Computed values

YFeO₃ (yttrium orthoferrite) [No. 185]
functional: r2SCAN+U
d33,max: 0.3 pC/N
maximum longitudinal piezoelectric stress coefficient: 0.05 C/m²
largest thin-film transverse piezoelectric coefficient e31,f: 0.06 C/m²
hydrostatic piezoelectric coefficient dh: 0.0 pC/N
lowest eigenvalue of the piezoelectric strain tensor d_3jk (field along polar axis 3): -0.1 pC/N
largest shear piezoelectric strain constant: 0.7 pC/N